Calculated properties

ZnIn2GeN4 (No. 121) / AMSET without the carriers' screening of phonons (r2SCAN's bands fitted to HSE06's, with spin-orbit coupling) / fraction of electron scattering due to polar phonons in the pure crystal at 900 K: 97 % / best-to-worst-axis S²σ ratio at 900 K from AMSET, at the electron concentration that maximizes the best-axis S²σ: 1.0 / (S²σ)_max along the best-performing axis (n-type, T = 900 K, AMSET): 6.0 μW/(cm K²) / electrical conductivity at an electron concentration of 10¹⁹ cm⁻³ and 900 K (AMSET): 149 S/cm / AMSET-calculated mobility at 900 K for an electron concentration of 10¹⁹ cm⁻³: 93 cm²/Vs